DFT results

r²SCAN gives SrNp2N4 [Cmcm] a zz component of the Sr electric-field-gradient tensor in its principal axis system of 0.74 ×10²¹ V/m², an EFG asymmetry parameter η at the Sr site of 0.71, an absolute value of eQV_zz/h at the strontium nucleus of 5.43 MHz and a max. NQR freq. (Sr) of 0.867 MHz.
dielectric-dependent PBE0 gives a-Sc0.7Sr0.3O1.35/GaN (remark: a learned potential made the glass) a computed gate dielectric bandgap of 5.523 eV.
PBEsol gives Al2PtSr [P21/m] (same cell size and shape as SrFeAl2) a mean density of states in a window of roughly ±0.4 eV centred on EF of 0.476 states/eV per atom, a G_VRH of 38.69 GPa, a Young's modulus (Voigt–Reuss–Hill average) of 99.34 GPa, a νH of 0.284, an aggregate compressional wave velocity VP of 4.349 km/s and a speed of sound (shear waves, polycrystal) of 2.390 km/s.
r²SCAN+U gives a (2-1-13) slab of Ti2MnMgO6 [R3] a cation-site H2O adsorption energy of -1.58 eV, a cation-site CO adsorption energy of -0.65 eV and a cation-site adsorption energy of CO relative to that of H2O of 0.93 eV.
r²SCAN+rVV10 with HSE06 band edges gives N on Te's site in BaGaAlTe4 [P4/nbm] (remark: further charges may be stable) a transition level ε(0/1-) measured from the VBM of 0.47 eV and a transition level ε(0/1-) measured down from the CBM of 1.20 eV.
r²SCAN gives Y2Ni3PtGe4 [P-4m2] a zz component of the Y electric-field-gradient tensor in its principal axis system of 1.75 ×10²¹ V/m² and an EFG asymmetry parameter η at the Y site of 0.16.
r²SCAN with HSE06 band edges predicts that substitutional magnesium on the gallium site (Mg_Ga) in ordered Ga0.5Al0.5P [R3m] has a transition level ε(0/1-) measured from the VBM of 0.07 eV and a transition level ε(0/1-) measured down from the CBM of 2.19 eV.
mBEEF gives Sr3Ra3Te2O4 [P-1] (remark: doubtful) a hole effective mass (harmonic mean over directions) of 0.836 m_0.
HSE06 + SOC gives p-type carriers in FeTaP [Pnma] a Seebeck coefficient α for a doping density of 1e+18/cm³ at 900 K of -8 uV/K, a Seebeck coefficient α for a doping density of 1e+19/cm³ at 900 K of -8 uV/K, a Seebeck coefficient α for a doping density of 1e+20/cm³ at 900 K of -7 uV/K and a Seebeck coefficient α for a doping density of 1e+21/cm³ at 900 K of -3 uV/K.
r²SCAN+rVV10, with independent particles predicts that Sn2InCo3 [P6/mmm] (gap: HSE06, wavelength: 193, period: 100, width: 30, height: 150) has a film n at 193 nm of 1.41 and an extinction coefficient k of the film at 193 nm of 2.43.
r²SCAN predicts that Ni2Si [Pmmn] has an electron-phonon coupling strength of 0.19, a relative contribution of the three lowest phonon branches to λ of 33 %, a superconducting transition temperature of 0.00 K, a superconducting critical temperature Tc (anisotropic calculation) of 0.00 K, a γ (with electron-phonon mass enhancement) of 3.0 mJ/(K² mol of formula units) and a sum of the spin-up and spin-down DOS at the Fermi energy of 0.35 per eV per atom.
r²SCAN+rVV10 gives In2GeSe4 [C2/m] a K0 of 52 GPa.
r²SCAN predicts that CrTiP [P-62m] has a nearest-neighbour Cr–P distance of 2.29 Å and a nearest-neighbour Ti–P distance of 2.52 Å.
r²SCAN predicts that InGaAlSb3 [Cc] (remark: without LO-TO splitting) has a maximum zone-center phonon frequency (no LO-TO splitting) of 311 1/cm.
r²SCAN+rVV10 gives GaY5Se5 [C2/m] a nearest-neighbour Y–Se distance of 2.82 Å and a nearest-neighbour Y–Ga distance of 2.83 Å.
HSE06+D3(BJ) gives a sheet of PtPdTe3Se [P3m1] (2 layers) (remark: doubtful) a work function Φ of 5.4 eV.
PET-OMAD-S (machine-learned potential) predicts that Ca5In4Al [P4/mmm] has a lowest zone-center optical phonon frequency (negative if imaginary) of 48.09 1/cm.
r²SCAN predicts that La6Au3N [P21/c] has a La 5d PDOS per atom integrated over occupied states of 2.1, an occupied La 5d band center relative to the Fermi level of -1.78 eV, a La 4f PDOS per atom integrated over occupied states of 0.2, an occupied La 4f band center relative to the Fermi level of -2.02 eV, an Au 5d PDOS per atom integrated over occupied states of 9.5 and an occupied Au 5d band center relative to the Fermi level of -5.10 eV.
HSE06 predicts that the tin-arsenic pair (Sn_C–As_C) in diamond (C) (remark: As_C–Sn_C(+1) may not be converged; shallow levels aren't counted) has a most positive stable net charge of 1 e.
r²SCAN+DMFT at 600 K gives MoBa2N3 [Cmce] (double counting: following, bands: r2scan, kelvin: 600) a minimum of the magnetic-ion character at the VBM and at the CBM (DMFT, 0 if gapless or if the gap is set by a wide band) of 0.00 %.
r²SCAN gives Ga2IrRhTi2Li2 [P-4m2] a plasma frequency of 3.29 eV, a vF,rms of 3.02 ×10⁵ m/s, a product of resistivity and mean free path of 14.7 ×10⁻¹⁶ Ω m² and a spin polarization P of the electric current of -65 %.
r²SCAN gives CuZr6P2 [P-62m] a C33 of 200.7 GPa, a C44 of 83.38 GPa, a νH of 0.273, an aggregate compressional wave velocity VP of 5.866 km/s, a speed of sound (shear waves, polycrystal) of 3.279 km/s and a Debye temperature from elastic constants of 407.8 K.
r²SCAN gives Ca2Zn3GaGe4 [P-4m2] (remark: elastically unstable) a C11 of 77.6 GPa, a C12 of 80.6 GPa, a C13 of 34.6 GPa, a C33 of 141 GPa, a C44 of 36.7 GPa and a C66 of 19.7 GPa.
HSE06 predicts that GaCo2Ta2Sb [I-42d] has an electronic dielectric constant of 18.0, a real part of the refractive index of 4.24, a birefringence Δn of 0.005, a sub-bandgap reflectance of 0.383 and a high-frequency polarizability α∞ of 19.8 Å³ per formula unit.
r²SCAN + SOC gives Ir2Ni8Cr [C2/m] a net spin magnetization of 0.17 T.
r²SCAN gives 15R-ZnS [R3m] (ε_biax = +1.6% in the (0001) plane) a lowest zone-center optical phonon frequency (negative if imaginary) of 50.05 1/cm, a relative permittivity εr (electronic contribution, averaged over directions) of 5.388, a polarization-averaged long-wavelength refractive index of 2.321 and a birefringence (ne − no) of -0.004. In experiments on unstrained ZnS (phase not stated), the electronic permittivity is 5.13 (single crystal, square of refractive index extrapolated to long wavelength, prism refraction) and the refractive index is 2.356 (298 K). In experiments on unstrained ZnS (wurtzite, P63mc), the size of the birefringence is 0.004 (single crystal, at 1400 nm).
r²SCAN+rVV10 and r²SCAN predicts that C6H6CuN5 [Pmmn] has a Fröhlich polaron constant α of conduction electrons of 4.13, an electron polaron binding energy Ep of 94 meV, a m*_pol (electron) of 9.5 m_0 and a ⟨ħω_LO⟩ of 21 meV.
PBEsol+SOC predicts that Nb substituting for U in UB2 [P6/mmm] (1 in 12) has a substitution energy E_sub of 0.3 eV.
r²SCAN predicts that the (001) surface of Y2Pb3O2 [I4/mmm] has a surface energy σ of 0.6 J m-2.
r²SCAN+rVV10 predicts that amorphous Hf0.57Al0.43O1.25N0.35 (remark: a learned potential made the glass; this method failed its lab check; its conductivities tend to be low) has a thermal conductivity at 300 K from Allen-Feldman theory of 0.840 W/(m·K) and a thermal diffusivity α at 300 K of 0.337 mm²/s.
r²SCAN gives ZnIr2Sc [P4/mmm] a hyperbolic window width of 0.03 eV and an average interband ε₂ between 800 and 2500 nm of 36.
r²SCAN gives calciotantite (Ta4CaO11) (remark: signs depend on the cell's orientation) an ionic contribution to the Pockels coefficient r41 of -0.66 pm/V.